According to PET-OMat, harmonic, at constant volume, on a structure that the potential relaxed and DFT didn't, Pt9Si (Cmcm) has a harmonic phonon heat capacity at 298 K calculated with a machine-learned potential of 239 J/(mol K).